First-principles data

| Crystal | Space group | Case | Method | Remark | Result |
|---|---|---|---|---|---|
| BAl2PSb2 | Imm2 | - | r²SCAN | - | formation energy from the elements 0.00 eV per atom |
| TaRh2Pt6 | P42/mnm | - | r²SCAN | - | principal component of the electric field gradient at the tantalum site -1.58 ×10²¹ V/m²; Ta quadrupolar coupling constant CQ (absolute value) 121 MHz; highest Ta NQR frequency 25.8 MHz |
| Y3AuS6 | P-1 | - | r²SCAN | - | average self-force constant of Y 121 N/m; average self-force constant of Au 225 N/m; average self-force constant of S 121 N/m |
| iron orthovanadate | I-4m2 | neutral antisite Fe on the vanadium sublattice (Fe_V), simulation box of 24 atoms | GGA-PBEsol | - | M_tot per cell 2.998 μ_B; largest on-site spin moment 3.350 μ_B |
| thallium dilead pentabromide | I4/mcm | - | r2SCAN+rVV10 | - | electron DOS effective mass 1.7 m₀; conduction band effective density of states Nc at 300 K 5.4e+19 per cm³; E_CB2 − E_CB1 0.03 eV; effective mass of a hole (m*h) 1.2 m₀; hole density-of-states effective mass 3.6 m₀; effective density of states in the valence band at 300 K 1.7e+20 per cm³ |
| GaAlSb2 | R3m | - | r2SCAN+rVV10 and r2SCAN | - | strongest infrared line wavenumber 320 cm-1; intensity of the strongest infrared line 275 km/mol; sum of infrared (IR) band intensities 621 km/mol; highest polar longitudinal optical phonon frequency 332 cm-1 |
| Y8MgNi3F32 | C2/m | - | r2SCAN+U | - | formation energy from the elements -3.96 eV per atom |
| Ti3S5Se | P3m1 | same cell size and shape as Mo3S5Se | r2SCAN+rVV10 | doubtful: the gap is so narrow that the bands may be crossed or inverted | calculated direct band gap 0.425 eV |